| formula | space group | system | method | remark | result |
|---|---|---|---|---|---|
| fluorite calcium difluoride | - | La-Na pair (La(Ca)–Na(Ca)) | DFT-HSE06 | the host may rearrange around La_Ca–Na_Ca(-2); the host may rearrange around La_Ca(-1) | binding energy for La(Ca)^{1-} + Na(Ca)^{1-} -> (La(Ca)-Na(Ca))^{2-} (positive = bound) -0.26 eV |
| ruthenium iridium oxide (RuIr3O8) | Immm | tantalum dissolved at low concentration | DFT-r2SCAN | it replaces Ir; with a chemical potential of -0.65 eV for the replaced atom | enthalpy of dissolution of the solute from its elemental form -7.14 eV |
| ScTiCo4Al2 intermetallic | P4/mmm | - | DFT-r2SCAN | metallic, and in good metals electrons carry most of the heat | Pugh's ratio B/G 1.35; longitudinal sound velocity vL 6.85 km/s; transverse elastic wave velocity vt 4.18 km/s; mean sound velocity vm 4.62 km/s; Debye temperature TD 588 K; minimum lattice contribution to the thermal conductivity 1.5 W m⁻¹ K⁻¹ |
| Y6TeO12 | R-3 | at 300 K | DFT-r2SCAN | - | phononic part of the thermal conductivity 6.4 W m⁻¹ K⁻¹; κL (isotopically pure) 6.4 W m⁻¹ K⁻¹; lattice thermal conductivity of a polycrystal with 100 nm grains 4.1 W m⁻¹ K⁻¹; phononic thermal diffusivity 2.7 mm²/s; CV 2.39 MJ/(m³ K); Cv-weighted anharmonic phonon linewidth as % of frequency 1.6 |
| titanium vanadium oxide (Ti2VO4) | Fdd2 | - | Boltzmann equation in r2SCAN+U | - | off-diagonal share of the phonon thermal conductivity at 300 K in an r2SCAN+U BTE calculation 4.47 %; mean phonon Γ/ω (r2SCAN+U, 300 K) 1.3 % |
| barium calcium gold arsenide (BaCaAuAs) | F-43m | - | SevenNet-l3i5 (machine-learned potential) | - | polycrystalline shear modulus in the Voigt-Reuss-Hill approximation 4.32 GPa; E_Hill 12.53 GPa; elastic stiffness coefficient c11 65.99 GPa; elastic stiffness coefficient c12 29.71 GPa; elastic stiffness coefficient c44 0.62 GPa; Poisson's ratio (Voigt–Reuss–Hill average) 0.450 |
| Se0.69Ge0.26Si0.05 glass | - | - | r2SCAN+rVV10 | a learned potential made the glass; this method failed its lab check; its conductivities tend to be low | vibrational thermal conductivity at 600 K in the Allen–Feldman model 0.143 W m⁻¹ K⁻¹ |
| AlH2P3O10·2H2O | P2/c | - | r2SCAN+rVV10 | - | calculated smallest direct gap 6.46 eV |